MoCrNi6 [Fmmm] | r²SCAN | intraband plasma frequency: 2.67 eV | Fermi velocity vF (rms): 1.88 ×10⁵ m/s | resistivity–mean free path product (ρλ): 14.5 ×10⁻¹⁶ Ω m² | minimum plasma energy ħω_p: 2.52 eV | largest principal plasma frequency: 2.79 eV | product of resistivity and electron mean free path along the most favourable axis: 13.0 ×10⁻¹⁶ Ω m²